Computed values

Calculations on Ta4MoSe10 in R3m, no. 160 with r²SCAN+rVV10 yield a formation energy from the elements of -0.9 eV atom⁻¹.

With r2SCAN meta-GGA, we obtain for CaPdAu2Ga4 in R-3m, no. 166 a formation energy from the elements of -0.4 eV atom⁻¹.

Calculations on CaPr2YZn2 in P4mm, no. 99 with r2SCAN meta-GGA yield a formation energy from the elements of -0.2 eV atom⁻¹.

With r2SCAN meta-GGA, we obtain for copper(I) sulfide in P4_32_12, no. 96 a formation energy from the elements of -0.2 eV atom⁻¹. As measured, Cu2S (P21/c) has a formation enthalpy of -19 kcal/mol (crystalline, from alpha sulfur).

With DFT (PBEsol), we obtain for Ni2MnFe in Pmmm, no. 47 (3/3 superlattice) (remark: doubtful) a formation energy from the elements of -0.1 eV atom⁻¹.

Calculations on YCu4Zn2 in I4/mmm with AM05 (remark: doubtful: it includes the strain energy of another functional's geometry) yield a formation energy from the elements of -0.2 eV atom⁻¹.

With HSE06 hybrid DFT, we obtain for Sr4CuO5 in Cmcm a formation energy from the elements of -2.4 eV atom⁻¹.

Calculations on Li2Ti2VN5 in P-1, no. 2 with r2SCAN meta-GGA yield a formation energy from the elements of -1.4 eV atom⁻¹.

Calculations on SrTiO in P2/c with r2SCAN meta-GGA yield a formation energy from the elements of -1.9 eV atom⁻¹.

With BEEF-vdW, we obtain for TlAuSe in P4/nmm, no. 129 (remark: doubtful: it relaxed to a cell whose proportions differ from the given one's by over 8%) a formation energy from the elements of -0.1 eV atom⁻¹.

Calculations on C11H15N3OS in P-1, no. 2 with r²SCAN+rVV10 yield a formation energy from the elements of -0.1 eV atom⁻¹.

Calculations on CsNa2Cd2Cl7 in I4/mmm with r²SCAN+rVV10 yield a formation energy from the elements of -1.8 eV atom⁻¹.

Calculations on Ba2HfS4 in I4/mmm, no. 139 with DFT (PBEsol) yield a formation energy from the elements of -2.0 eV atom⁻¹.

With OFR2, we obtain for Ti3Ni3GeSi2 in P-62m, no. 189 a formation energy from the elements of -0.8 eV atom⁻¹.

Calculations on cadmium telluride in Pa-3, no. 205 with r²SCAN+rVV10 yield a formation energy from the elements of -0.5 eV atom⁻¹. Experimentally, CdTe (F-43m) has a formation enthalpy of -102 kJ/mol (293 K).

With r2SCAN meta-GGA, we obtain for Li6Sn2O7 in P-1, no. 2 a formation energy from the elements of -2.0 eV atom⁻¹.

Calculations on MgZnV2O6 in Amm2, no. 38 with r2SCAN meta-GGA yield a formation energy from the elements of -2.6 eV atom⁻¹.

Calculations on CuHg2BS4 in I-4, no. 82 with r²SCAN+D3(BJ) (remark: doubtful: it includes the strain energy of another functional's geometry) yield a formation energy from the elements of -0.4 eV atom⁻¹.

With r2SCAN meta-GGA, we obtain for Zn2Hg2SSe3 in P3m1 a formation energy from the elements of -0.5 eV atom⁻¹.

Calculations on Na3TbY2Te6 in C2/m with r²SCAN+rVV10 yield a formation energy from the elements of -1.6 eV atom⁻¹.

With r²SCAN+rVV10, we obtain for CsGdNb6Cl18 in R3, no. 146 a formation energy from the elements of -1.9 eV atom⁻¹.

Calculations on NaCuSe3 in C2/c with r2SCAN meta-GGA yield a formation energy from the elements of -0.4 eV atom⁻¹.

With r2SCAN meta-GGA, we obtain for Nb2SSeTe2 in P3m1 (P3m1 order with 20% unlike pairs) (remark: doubtful: it includes the strain energy of another functional's geometry) a formation energy from the elements of -0.8 eV atom⁻¹.

Calculations on Zr6IrCu5 in Cmmm, no. 65 with r2SCAN meta-GGA yield a formation energy from the elements of -0.3 eV atom⁻¹.